Computed values

Within r2SCAN, Hf3Fe2Zn (space group P4/mmm) is found to have a Bader volume averaged over Hf sites of 14.8 Å³, a Bader volume averaged over Fe sites of 17.7 Å³ and a Bader volume averaged over Zn sites of 18.7 Å³.
Within HSE06 + SOC, Mg0.375Cd0.625Se/ZnTe, (001) orientation, at the in-plane lattice constant of CdS0.6875Te0.3125 is found to have a conduction band offset ΔE_c (positive if lower in Mg0.375Cd0.625Se) of 1.004 eV, a valence band offset ΔE_v (positive if lower in ZnTe) of -1.079 eV, a calculated E_g(Mg0.375Cd0.625Se) of 2.071 eV and a calculated E_g(ZnTe) of 1.996 eV.
Within revTPSS, Rh1 Ti2 (space group I4/mmm, no. 139) is found to have an electronic density of states near the Fermi level (within about 0.2 eV) of 0.459 states/eV per atom and a mean Fermi velocity ⟨v_F⟩ of 4.152 10⁵ m/s.
MgZn2S2Se (space group P3m1) (-0.5% biaxial strain in the (0001) plane) was studied in PET-OMat-S (machine-learned potential), where its volume equals 22.2 A^3/atom.
Ba1 Bi1 F1 O2 (space group P21/m, no. 11) was studied in r2SCAN + SOC, where its spin-orbit-induced spin splitting in the valence band equals 0.00 meV, its spin-splitting coefficient α_VB equals 0.00 eV Å, its spin-splitting energy ΔE (CB) equals 0.00 meV and its conduction band spin splitting parameter α_c equals 0.00 eV Å.
Within r2SCAN, the (11-20) Hg1 S4 Zn3 surface (space group P3m1, no. 156) (film 7.7 angstroms in thickness) is found to have a CBM depth below vacuum of 4.03 eV.
Within HSEsol, BaBeO2 (space group R-3c) is found to have a formation energy of -2.82 eV/atom.
Within r2SCAN, Ga2 Y3 Zn9 (space group Immm, no. 71) is found to have an unscreened plasma frequency of 4.12 eV, a root-mean-square Fermi velocity of 5.40 ×10⁵ m/s, a ρ_0λ product of 16.7 ×10⁻¹⁶ Ω m², a ħω_p,min of 3.47 eV, a maximum plasma frequency of 4.67 eV and a resistivity × MFP along the best axis of 13.5 ×10⁻¹⁶ Ω m².